Formula	Space group	Method	Result
Al2In2As3P	R3m	SevenNet-0 (machine-learned potential)	unit-cell volume (hexagonal axes) 617.7 Å³; number of formula units Z 3; volume per atom 25.74 Å³
PdK2O2	Immm	DFT (PBE)	unit-cell volume (10 atoms) 168.9 Å³
Ni3Sb	Pm-3m	r2SCAN meta-GGA	unit-cell volume (Z = 1) 50.36 Å³
Ru2CaSiGe	I4mm	DFT (PBEsol)	unit-cell volume (10 atoms) 171.5 Å³
CsCl-type AuY	-	vdW-DF-cx	unit-cell volume 44.92 Å³; number of atoms in the cell 2
Zn3Hg3SeTe5	P3m1	revPBE	unit-cell volume (Z = 1) 404.6 Å³
SrCa4Si2	I4/mmm	r2SCAN meta-GGA	unit-cell volume 5279 Å³; number of atoms in the cell 154; volume per atom 34.28 Å³
Ni3Pt4Mn	P4mm	DFT (PBE)	unit-cell volume 109.8 Å³; number of formula units Z 1; volume per atom 13.73 Å³
Ni4Cr	I4/m	BLYP	unit-cell volume 113.8 Å³; number of atoms in the cell 10
AuLuCaLi	F-43m	r2SCAN meta-GGA	unit-cell volume 364.5 Å³; number of formula units Z 4
Mg3Cd	Fm-3m	r2SCAN meta-GGA	unit-cell volume 343.6 Å³; number of formula units Z 4
AlInAsSb	P3m1	PET-MAD-S 1.6 (machine-learned potential)	unit-cell volume 115.7 Å³; number of atoms in the cell 4; volume per atom 28.92 Å³